First-principles data

TlSrCeCl6 (space group P-31c, No. 163) by r2SCAN+U shifted to the HSE06 gap => refractive index at long wavelengths 1.61, electronic permittivity 2.60, refractive index at 589 nm 1.63, birefringence at long wavelengths 0.024, birefringence at 589 nm 0.025, Abbe number 53
BaPdZnAl (space group R3m, No. 160) by r²SCAN => resistivity times mean free path, ρλ (in the basal plane) 10.17 10⁻¹⁶ Ω m², resistivity times mean free path, ρλ (along c) 45.96 10⁻¹⁶ Ω m²
C8H7KS2 (space group P21/c, No. 14) by HSE => calculated band gap 2.74 eV
a-Se0.76As0.15In0.09 by r2SCAN with HSE06's shift (remark: a learned potential made the glass) => refractive index at 1550 nm 2.894
TiPdAg (space group I4mm, No. 107) by r²SCAN => plasma frequency 3.67 eV, rms Fermi velocity 4.03 ×10⁵ m/s, resistivity times mean free path 15.8 ×10⁻¹⁶ Ω m², lowest plasma frequency 3.28 eV, highest plasma frequency 3.85 eV, resistivity times mean free path along best axis 14.9 ×10⁻¹⁶ Ω m²
CsICl2 (space group R-3m, No. 166) by r2SCAN+rVV10 => bulk over shear modulus 1.82, longitudinal sound speed 2.61 km/s, transverse sound speed 1.47 km/s, mean sound speed 1.64 km/s, Debye temperature 150 K, minimum lattice thermal conductivity 0.29 W/(m K)
Y3ZrIr8 (space group Cm, No. 8) by HSE12s (remark: doubtful: the average over energy may be far from the value at the Fermi level itself, and can even change the other way) => density of states within about 0.4 eV of the Fermi level 0.537 states/eV per atom
Mo2C (space group P-31m), (21-31) surface by r²SCAN => surface energy 2.90 J/m2
ScHfYTi5 (space group Amm2, No. 38) by MACE-MPA-0 (machine-learned potential) => lowest optical phonon at the zone centre (negative if imaginary) 68.10 cm⁻¹
Ti2SSeTe2 (space group Pm, No. 6) by r2SCAN+D3(BJ) => volume 23.9 Å³/atom
RbLaSnBr6 (space group P312) by r²SCAN => formation energy -1.85 eV/atom
Tl3In2Cl2Br3 (space group Cm, No. 8), -1.2% biaxial strain in the (001) plane by DFT-LDA => energy relative to the unstrained cell 0.647 meV/atom, mean in-plane stress, positive in tension -0.270 GPa